crystal & space group & system & theory & result \\
\hline
Mg$_{2}$CoBr$_{6}$ & P-31m, no. 162 & 2D slab, 2 monolayers & BEEF-vdW & largest local spin magnetic moment μ$_{spin}$ 2.468 μ_B \\
CrRh2O6 & P-31m & - & r²SCAN & principal component of the electric field gradient at the chromium site 3.15 ×10²¹ V/m²; (V$_{xx}$ − V$_{yy}$)/V$_{zz}$ at the Cr site 0.00; modulus of the chromium nuclear quadrupole coupling e²Qq/h 11.4 MHz; highest nuclear quadrupole resonance frequency of chromium 5.71 MHz; principal component of the electric field gradient at the rhodium site 4.52 ×10²¹ V/m²; (V$_{xx}$ − V$_{yy}$)/V$_{zz}$ at the Rh site 0.00 \\
PdSiF$_{6}$ & R-3, no. 148 & - & r²SCAN & mean force-constant self-term for Pd 208 N/m; mean force-constant self-term for Si 595 N/m; mean force-constant self-term for F 188 N/m \\
TaRhNi & P63/mmc & - & GGA-PBEsol & lowest zone-centre optic mode frequency (negative when imaginary) 97.10 cm⁻¹ \\
Cu2ZnZrS4 & I-42m & - & r²SCAN & wavenumber of the most intense infrared band 354 cm⁻¹; intensity of the strongest IR band 1012 km/mol; IR intensity summed over all modes 2307 km/mol; highest polar LO phonon frequency 392 cm⁻¹ \\
paraelectric lithium tantalate & - & - & r²SCAN & linear strain along a (%) per 1% increase in volume 0.36; percent expansion of the c axis for 1% volume expansion 0.28 \\
Tl$_{3}$Bi$_{3}$PaSe$_{8}$ & R-3m, no. 166 & - & r2SCAN+rVV10 & 6d orbital population per Pa atom (occupied states) 2.4; 5f orbital population per Pa atom (occupied states) 1.8; occupied Pa 5f band center relative to the valence band maximum -1.00 eV; 4p orbital population per Se atom (occupied states) 4.5; occupied Se 4p band center relative to the valence band maximum -3.15 eV \\
CaRuPtSi$_{2}$ & I-4m2, no. 119 & - & MACE-MPA-0 (machine-learned potential) & lowest zone-centre optic mode frequency (negative when imaginary) 132.4 cm⁻¹ \\
litidionite (KNaCuSi$_{4}$O$_{10}$) & - & (010) surface plane, O termination above O, from the bulk band edges & HSE & surface electron affinity 1.82 eV \\
RbFe$_{3}$(CO$_{3}$)$_{4}$ & C2, no. 5 & - & r2SCAN+U & magnetization M 0.00 μB/atom \\
C7H8ClNO6 & P-1 & - & HSE & computed direct band gap 4.63 eV; computed band-gap energy (incl. SOC) 4.61 eV \\
IGZO (InGaZnO$_{4}$) & P2/m, no. 10 & defect pair of Ga on the Zn site and Li at the Zn position ($\mathrm{Ga_{Zn}}$–$\mathrm{Li_{Zn}}$), compositionally ordered alloy & HSE & (+1/0) level relative to the valence band maximum 0.24 eV; donor ionization energy (+1/0) 2.75 eV \\